First-principles data

Calculations on monolayer BiOBr on Ir(111) with r²SCAN+rVV10 with HSE06 band edges (remark: this method failed a lab check: a barrier's change between two contacts, against spectra) yield a Schottky barrier Φp of 3.06 eV.